In4Sn3O12 (P1) / r2SCAN meta-GGA (remark: signs depend on the cell's orientation) / e21 component of the piezoelectric stress tensor 0.07 C m⁻² / e22 component of the piezoelectric stress tensor 0.00 C m⁻² / e23 component of the piezoelectric stress tensor 0.07 C m⁻² / e24 component of the piezoelectric stress tensor 0.07 C m⁻² / e25 component of the piezoelectric stress tensor -0.01 C m⁻² / e26 component of the piezoelectric stress tensor 0.04 C m⁻²
CuAlTeS (Cc) / r2SCAN meta-GGA (remark: signs depend on the cell's orientation) / e11 component of the piezoelectric stress tensor -0.15 C m⁻² / e12 component of the piezoelectric stress tensor 0.00 C m⁻² / e13 component of the piezoelectric stress tensor 0.02 C m⁻² / e15 component of the piezoelectric stress tensor -0.04 C m⁻² / e24 component of the piezoelectric stress tensor 0.05 C m⁻² / e26 component of the piezoelectric stress tensor -0.01 C m⁻²